DFT results

formula, symmetry, theory, result
PuNiAl, P-62m, r2SCAN, cell volume (Z = 3) 159.9 Å³
HfTaSi4, #22, LDA, unit cell volume (24 atoms) 353.4 Å³; volume per atom 14.72 Å³